Computed values

Al2O7SiSr2 (P21), holes by HSE06 + SOC (remark: The holes are so heavy that they may hop rather than move in bands, which the calculation assumes) => Seebeck coefficient at 300 K (doping 1e+18 per cm³) 718 μV/K, Seebeck coefficient at 300 K (doping 1e+19 per cm³) 520 μV/K, Seebeck coefficient at 300 K (doping 1e+20 per cm³) 323 μV/K, Seebeck coefficient at 300 K (doping 1e+21 per cm³) 139 μV/K
Bi2Mg2Zn (P3m1) by r²SCAN+rVV10 (remark: has imaginary modes; may be too low, without LO-TO splitting) => highest phonon frequency 257 cm-1
B2CaMnO6 (R-3) by r²SCAN+U => distance to the next valence band of its spin 0.01 eV
RbMgH2F (P4/mmm), +2.25% uniaxial strain along [110] by SOGGA11 => energy relative to the unstrained cell 0.945 meV/atom, uniaxial stress, positive in tension 1.172 GPa
1L-MoSSe (S side down) on a ZrSiS electrode by r²SCAN+rVV10 with HSE06 band edges (remark: this method failed a lab check: a barrier's change between two contacts, against spectra) => electron barrier 0.56 eV, hole barrier 1.388 eV
TaS2(0001) [P63/mmc]/Sr2PdO3(101) [Immm] contact by r²SCAN+rVV10 with HSE06 band edges (remark: this method failed a lab check: a barrier's change between two metals on one substrate) => electron barrier 1.12 eV, hole barrier 0.910 eV
Hf3NiSb7 (Pnma) by r2SCAN => states at the Fermi level per eV per atom of its element (Hf 5d) 0.40, states at the Fermi level per eV per atom of its element (Ni 3d) 0.20, states at the Fermi level per eV per atom of its element (Sb 5s) 0.018, states at the Fermi level per eV per atom of its element (Sb 5p) 0.18
CCa2Fe2P2 (C2/m) by r2SCAN => magnetic moment 0.0 μB/atom
AlGa (Cmcm) by r2SCAN => lowest optical phonon at the zone centre (negative if imaginary) -44.16 cm⁻¹
GeNi12Si3 (P4/mmm) by r2SCAN => field gradient Vzz (Ge) 1.11 ×10²¹ V/m², field gradient's asymmetry (Ge) 0.00, quadrupole coupling size (Ge) 5.27 MHz, highest NQR line (Ge) 0.878 MHz
Ag4CaSb2 (R-3m) by PBEsol => formation energy -0.3 eV/atom
Ga2K2O9P2 (P-1) by r²SCAN + SOC => r2SCAN gap with the coupling 4.73 eV